Within DFT (PBEsol), monoclinic lithium carbonate is found to have a conventional cell volume (Z = 4) of 232.8 Å³.
Within rVV10, SbB3N4 in P-6m2, hexagonal is found to have a volume of the unit cell of 93.17 Å³, a number of atoms in the cell of 8 and a volume per atom of 11.65 Å³.
La2Pd2PAsO2 in P4mm was studied in DFT (PBEsol), where its conventional cell volume (Z = 1) equals 141.5 Å³.
Within RPBE, MgZn2-type GdRu2 is found to have a volume of the unit cell of 221.6 Å³ and a number of atoms in the cell of 12.
Ac2MnSiO6 in Fm-3m, cubic was studied in DFT (r2SCAN), where its unit-cell volume (Z = 4) equals 484.0 Å³.
Within DFT (PBEsol), La2TiN2TeS in I4mm is found to have a conventional cell volume of 271.2 Å³ and a number of formula units Z of 2.
Sr2ZrSnO6 in I4/m, tetragonal was studied in SCAN, where its unit cell volume equals 271.7 Å³ and its number of formula units Z equals 2.
NaAuI6 in P-1, triclinic was studied in r²SCAN+rVV10, where its unit-cell volume equals 323.8 Å³ and its number of formula units Z equals 1.